First-principles data

## Ca₂W₃O₈ (Cm, No. 8)
r2SCAN+U and r2SCAN results
dominant Raman mode frequency: 556 cm-1
percent area of the most intense Raman band: 11
Raman scattering efficiency of the most intense mode: 450 ×10⁻⁹ per cm per sr
Raman efficiency summed over all modes: 4100 ×10⁻⁹ per cm per sr
mean optical dielectric constant: 5.55

## InSiTe₃ (P3̄1m, No. 162)
r2SCAN+rVV10 and r2SCAN results
dominant Raman mode frequency: 114 cm-1
percent area of the most intense Raman band: 85
Raman scattering efficiency of the most intense mode: 38000 ×10⁻⁹ per cm per sr
Raman efficiency summed over all modes: 45000 ×10⁻⁹ per cm per sr
mean optical dielectric constant: 11.01

## C15 NbCo2 (Fd-3m)
r²SCAN results
dominant Raman mode frequency: 169 cm-1

## YBi(PO₄)₂ (I4̄m2, No. 119)
r²SCAN results
dominant Raman mode frequency: 979 cm-1
percent area of the most intense Raman band: 24
Raman scattering efficiency of the most intense mode: 50 ×10⁻⁹ per cm per sr
Raman efficiency summed over all modes: 210 ×10⁻⁹ per cm per sr
mean optical dielectric constant: 3.51